Calculated properties

We ran DFT-r2SCAN on Ag2Cu2O3 [I41/amd] (remark: doubtful) and found that its total magnetic moment per atom is 0.28 μB/atom.

When cubic Mg2Sn is calculated with rVV10, the formation energy per atom is -0.17 eV atom⁻¹. In experiments on it, the formation enthalpy is -76.57 kJ/mol (antifluorite, 300 K).

When the (001) facet of NaIn3As2Se2 [P-4m2] is calculated with r²SCAN+rVV10 (remark: may be polar), the surface energy is 0.88 J/m^2.

We ran DFT-r2SCAN on Er3Cu4Si4 [Immm] and found that its maximum phonon energy is 50 meV.

When PbRe2O8 [P31m] is calculated with DFT-r2SCAN, the effective e33 along the optimum direction is 0.99 C/m2, the largest longitudinal piezoelectric modulus d is 41.0 pC/N, the largest piezoelectric shear constant d is 41.6 pC/N, the magnitude of dh is 38.8 pC/N, the max. longitudinal piezo voltage constant g is 391 mV m/N and the highest thickness coupling coefficient k_t² is 37.6 %.

We ran DFT-r2SCAN on Sc2SnC [P63/mmc] and found that its absolute ratio of negative- to positive-Grüneisen mode contributions to thermal expansion at 300 K, calculated with r²SCAN is 0.00 % and its direction-averaged CLTE at 300 K (full QHA with r2SCAN) is 10.8 ppm/K.

When Co(C4H6N8)(N3)2 [P-1] is calculated with r²SCAN+rVV10 shifted to the HSE06 gap, the absorption threshold for vertical transitions at α = 1 μm⁻¹ is 4.10 eV, the calculated absorption onset relative to the band gap is 0.60 eV, the absorption threshold for vertical transitions at α = 10 μm⁻¹ is 4.14 eV, the direct absorption coefficient at 589 nm is 0.00 per μm and the ideal PCE at 0.5 μm absorber thickness (direct transitions only) is 0.3 %.

We ran DFT-r2SCAN on Li4Ba3As4 [Immm] and found that its total (electronic + ionic) dielectric constant is 19.3.

When C8H8ClNO [Cc] is calculated with r²SCAN+rVV10, the electron DOS mass mde is 5.3 m_0, the effective density of states in the conduction band at 300 K is 3.1e+20 cm⁻³, the energy difference between the first and second conduction bands is 0.00 eV, the effective mass (holes) is 5.3 m_0, the mdh* is 6.7 m_0 and the effective density of states for holes at T = 300 K is 4.3e+20 cm⁻³.

We ran DFT-r2SCAN on In5Ga3 [Cmmm] and found that its indium 5s occupation number per atom is 1.3, its centre of gravity of the occupied In 5s states with respect to the Fermi energy is -4.49 eV, its indium 5p occupation number per atom is 1.7, its centre of gravity of the occupied In 5p states with respect to the Fermi energy is -3.69 eV, its gallium 4s occupation number per atom is 1.3 and its centre of gravity of the occupied Ga 4s states with respect to the Fermi energy is -5.13 eV.

When Ag2ZnGeS4 [Pmn21] is calculated with DFT-r2SCAN, the one-dimensional r.m.s. amplitude of vibration of silver atoms at 298 K is 0.169 Å, the one-dimensional r.m.s. amplitude of vibration of zinc atoms at 298 K is 0.123 Å, the one-dimensional r.m.s. amplitude of vibration of germanium atoms at 298 K is 0.098 Å and the one-dimensional r.m.s. amplitude of vibration of sulfur atoms at 298 K is 0.114 Å.

When Ru2GaGe [P4/mmm] is calculated with DFT-r2SCAN, the formation energy per atom is -0.29 eV atom⁻¹.